Computed values

At the vdW-DF3-opt1 level, LaGeAl (P-6m2) shows a volume of the conventional unit cell (Z = 1) of 69.11 Å³.

According to r2SCAN meta-GGA, KLuS2 (R-3m) has a cell volume V (hexagonal axes, 12 atoms) of 297.1 Å³.

At the DFT (PBE) level, AlGaO3 (R-3) shows a cell volume V (hexagonal axes, 30 atoms) of 303.4 Å³.

At the r2SCAN+U level, Na2FeTeO6 (P1) shows a volume of the conventional unit cell (Z = 1) of 122.4 Å³.